Computed values

With r2SCAN meta-GGA, we obtain for tetragonal SrCu4Ga2 [I4/mcm] a unit cell volume of 452.8 Å³ and a number of atoms in the cell of 28.
Calculations on orthorhombic GaAlB2N4 [Amm2] with r2SCAN meta-GGA yield a unit cell volume of 131.9 Å³, a number of formula units Z of 2 and a volume per atom of 8.247 Å³.
With PET-MAD-S 1.6 (machine-learned potential), we obtain for alpha-ZrSi a cell volume (8 atoms) of 141.6 Å³.
Calculations on trigonal Ag2ClI [P3m1] with DFT (PBEsol) yield a volume of the unit cell of 117.6 Å³ and a number of atoms in the cell of 4.
Calculations on rhombohedral Mg3Cu8Sn [R3m] with r2SCAN meta-GGA yield a volume of the conventional unit cell (hexagonal axes, Z = 3) of 509.4 Å³ and a volume per atom of 14.15 Å³.
Calculations on Li4Ta3NbO12 [R3] with r²SCAN+rVV10 yield a unit cell volume (hexagonal axes) of 624.6 Å³ and a number of atoms in the cell of 60.
Calculations on orthorhombic RbClO4 [Pnma] with HSE06 hybrid DFT yield a volume of the unit cell of 423.6 Å³, a number of formula units Z of 4 and a volume per atom of 17.65 Å³.
With r²SCAN+D3(BJ), we obtain for CdClI [C2/m] a conventional cell volume (Z = 4) of 366.2 Å³.